Simulation summary

Within r²SCAN with hybrid band edges, a-Sc$_{0.7}$Be$_{0.3}$O$_{0.82}$N$_{0.35}$ in contact with gallium nitride (remark: a learned potential made the glass; this method failed a lab check: barrier for electrons) is found to have an electron barrier of 1.246 eV.